We ran r2SCAN on Ca2 Ge3 Zn1 in P6_3/mmc and found that its net magnetic moment is 0.00 μB per formula unit.

We ran r²SCAN+U on C2 Ce1 K1 O6 in C2/c and found that its net moment per formula unit is 1.0 μB.